Calculated properties

orthorhombic SrBa$_{2}$O$_{3}$ in Cmcm, No. 63, pressurized to 3 GPa
functional: HSE06 hybrid DFT
computed minimum vertical band gap: 4.066 eV